DFT results

CoTiO3 in R-3 by DFT (PBEsol) -> unit cell volume (hexagonal axes, 30 atoms) 297.6 Å³
Nb2MnSi2 in P4/mbm by DFT (PBEsol) (remark: not the ground state) -> unit cell volume (10 atoms) 144.3 Å³
MnZn in Pm-3m by WC -> unit cell volume (Z = 1) 25.41 Å³
monoclinic Pr₂ScGaO₆ in #14 by DFT (r2SCAN) -> unit cell volume 248.2 Å³, number of formula units Z 2
orthorhombic silver gallium ditelluride in #31 by DFT (PBEsol) -> unit cell volume 240.5 Å³, number of formula units Z 2, volume per atom 30.06 Å³
rhombohedral GeCd₂Zn₃O₆ in #146 by DFT (r2SCAN) -> unit cell volume (hexagonal axes, 36 atoms) 487.0 Å³, volume per atom 13.53 Å³
trigonal KAg₃CdC₆N₆ in #149 by DFT (r2SCAN) -> unit cell volume (Z = 1) 336.1 Å³, volume per atom 19.77 Å³
Ca3AsBr3 in Pm-3m by DFT (PBE) -> unit cell volume (Z = 1) 211.4 Å³
rhombohedral tin monocarbide in #160 by DFT (PBEsol) -> unit cell volume (hexagonal axes) 669.2 Å³, number of atoms in the cell 42
tetragonal LaKF₄ in #123 by DFT (r2SCAN) -> unit cell volume 102.3 Å³, number of atoms in the cell 6
monoclinic CsInTe₂ in #15 by r²SCAN+D3 -> unit cell volume (Z = 16) 2770 Å³
B5AlN4P2 in R3 by PET-MAD-S 1.6 (machine-learned potential) -> unit cell volume (hexagonal axes, Z = 3) 321.6 Å³
Rb2Ge2O5 in C2/c by r²SCAN+rVV10 -> unit cell volume 1261 Å³, number of formula units Z 8, volume per atom 17.51 Å³
monoclinic BeAl₂Si₃₄C₃₆ in #8 by DFT (r2SCAN) -> unit cell volume 1510 Å³, number of formula units Z 2
HfNiGe in F-43m by PET-OMat-S (machine-learned potential) -> unit cell volume 199.9 Å³, number of formula units Z 4, volume per atom 16.66 Å³
monoclinic B₆N₅P in #8 by MACE-MPA-0 (machine-learned potential) -> unit cell volume 166.6 Å³, number of atoms in the cell 24
L12 YIn₃ by DFT (PBE) -> unit cell volume 100.6 Å³, number of formula units Z 1
LiNb2N3 in Immm by DFT (r2SCAN) -> unit cell volume 120.5 Å³, number of formula units Z 2
cubic potassium fluoride in #225 by PBE+D3(BJ) -> unit cell volume 152.3 Å³, number of atoms in the cell 8
trigonal SnZrS₃Te in #156 by rev-vdW-DF2 -> unit cell volume 151.0 Å³, number of atoms in the cell 6
wurtzite mercuric telluride by BLYP -> unit cell volume (Z = 2) 157.1 Å³
orthorhombic Ta₂VB₄ in #71 by SOGGA -> unit cell volume (Z = 2) 135.4 Å³, volume per atom 9.673 Å³
cubic Ag₄SnBi in #216 by WC -> unit cell volume (24 atoms) 497.9 Å³
bct Sn in I4/mmm by DFT (PBEsol) -> unit cell volume (2 atoms) 52.30 Å³, volume per atom 26.15 Å³
orthorhombic Sc₄AsSe₃ in #47 by r²SCAN+rVV10 -> unit cell volume (Z = 1) 161.6 Å³, volume per atom 20.20 Å³
trigonal CdBeSSe in #156 by DFT (PBEsol) -> unit cell volume (Z = 1) 82.20 Å³
orthorhombic KAgPdBr₄ in #47 by DFT (PBE) -> unit cell volume (Z = 1) 219.6 Å³, volume per atom 31.36 Å³
SnGe3 in P-3m1 by GFN1-xTB (tight binding) -> unit cell volume 210.5 Å³, number of atoms in the cell 8, volume per atom 26.31 Å³
AuCoPd2As2 in P-4m2 by r²SCAN+rVV10 -> unit cell volume 94.12 Å³, number of formula units Z 1, volume per atom 15.69 Å³
tetragonal Hg₃SeTe₂ in #119 by Stillinger-Weber (force field) -> unit cell volume 381.3 Å³, number of atoms in the cell 12, volume per atom 31.78 Å³
monoclinic Sc₂AlN₃ in #11 by DFT (PBEsol) -> unit cell volume (Z = 2) 123.2 Å³
RbBaCu2Te4 in P4mm by DFT (r2SCAN) -> unit cell volume 244.2 Å³, number of formula units Z 1, volume per atom 30.53 Å³